V3Y2Na2O10 (space group I4/mmm) by PBE+U → cell volume (Z = 2) 407.3 Å³
vacancy-ordered double perovskite cesium hexabromostannate(IV) (space group Fm-3m) by PET-MAD-S 1.6+D3(BJ) (machine-learned potential) → cell volume V (Z = 4) 1259 Å³, volume per atom 34.97 Å³
GaTeSe2 (space group P1) by r2SCAN+rVV10 → cell volume (Z = 2) 239.1 Å³
CaBiBr2 (space group R-3m) by rev-vdW-DF2 → unit-cell volume (hexagonal axes, Z = 6) 832.8 Å³, volume per atom 34.70 Å³
Sr3MgNb2O9 (strontium magnesium niobate) (space group P-3m1) by MACE-MPA-0 (machine-learned potential) → volume of the conventional unit cell (15 atoms) 200.2 Å³
Al2GaAs3 (space group P3m1) by GFN1-xTB (tight binding) → unit cell volume (Z = 1) 134.6 Å³
cubic barium metatitanate (space group Pm-3m) by DFT (PBEsol) → conventional cell volume 63.14 Å³, number of atoms in the cell 5
SnCa3Te4 (space group R-3m) by r2SCAN+rVV10 → cell volume (hexagonal axes, 24 atoms) 771.4 Å³, volume per atom 32.14 Å³
CdAgCl3 (space group C2/m) by r2SCAN+rVV10 → volume of the unit cell 478.4 Å³, number of atoms in the cell 20, volume per atom 23.92 Å³
Mg2SiGeO6 (space group Cm) by rigid-ion Morse (force field) → cell volume V 197.9 Å³, number of formula units Z 2
Hf2N2Te (space group Immm) by MACE-MPA-0+D3(BJ) (machine-learned potential) → volume of the unit cell (Z = 2) 183.4 Å³
AlFeCo (space group I4mm) by BEEF-vdW → unit cell volume 71.99 Å³, number of formula units Z 2, volume per atom 12.00 Å³
Cd3Ag2Au4 (space group C2/m) by DFT (PBEsol) → unit cell volume (Z = 2) 323.5 Å³
BiAuCl4 (space group C2/m) by PBE+D4 → unit cell volume (12 atoms) 346.0 Å³, volume per atom 28.84 Å³
ZrW3Se7Te (space group P3m1) by rVV10 → unit cell volume 276.4 Å³, number of atoms in the cell 12, volume per atom 23.04 Å³
W13Ti3La8O51 (space group P3m1) by r2SCAN meta-GGA → volume of the conventional unit cell 984.8 Å³, number of formula units Z 1